{"formula": "EuAg2SnS4", "sg": "I222", "xc": "r2SCAN+U", "average spin moment per Eu atom including induced moments [Bohr magnetons]": 6.99}
{"formula": "Tl2MoBr6", "sg": "I4/m", "xc": "HSE06", "calculated E_gap [eV]": 0.9}
{"formula": "CuCrO4", "sg": "Imma", "xc": "r2SCAN+U+rVV10", "ρ [g cm⁻³]": 4.27, "energy relative to the most stable decomposition products [meV atom⁻¹]": 36}
{"formula": "Nb2MoAu", "sg": "Fm-3m", "xc": "BEEF-vdW", "lowest zone-centre optic mode frequency (negative when imaginary) [1/cm]": 120.6}
{"formula": "SrScO(BO3)", "sg": "Pnma", "xc": "r²SCAN", "phonon free energy at 50 K [meV atom⁻¹]": 84, "phonon free energy at 100 K [meV atom⁻¹]": 82, "phonon free energy at 200 K [meV atom⁻¹]": 74, "phonon free energy at 298 K [meV atom⁻¹]": 60, "phonon free energy at 600 K [meV atom⁻¹]": -19, "phonon free energy at 1000 K [meV atom⁻¹]": -175}
{"formula": "Gd2Si2O7", "sg": "P21/c", "xc": "r2SCAN and HSE06", "frequency ω of the strongest infrared-active mode [1/cm]": 871, "IIR of the strongest band [km/mol]": 777, "total infrared intensity [km/mol]": 8401, "highest polar LO phonon frequency [1/cm]": 1061}
{"formula": "SrSe (100) [Fm-3m]/Si (100) [Fd-3m] stack", "xc": "r2SCAN+rVV10", "W_sep [J m⁻²]": 0.686, "minimum interfacial distance [Å]": 2.47, "interface dipole barrier [eV]": -1.94}
{"formula": "Zr2RuPtSb2", "sg": "I-42d", "case": "free holes", "xc": "r2SCAN+SOC", "remark": "The undoped crystal's own electrons and holes change the coefficient by 10 μV/K or more up to 10¹⁸ per cm³ at 900 K, and the second set's often at heavier doping and lower temperature too. Those values hang on the gap, and on giving electrons and holes the same relaxation time. HSE06 gives these bands a gap of 1.59 eV", "Seebeck coefficient at 600 K and a carrier concentration of 1e+18 cm⁻³ [μV/K]": 720, "Seebeck coefficient at 600 K and a carrier concentration of 1e+19 cm⁻³ [μV/K]": 523, "Seebeck coefficient at 600 K and a carrier concentration of 1e+20 cm⁻³ [μV/K]": 333, "Seebeck coefficient at 600 K and a carrier concentration of 1e+21 cm⁻³ [μV/K]": 173}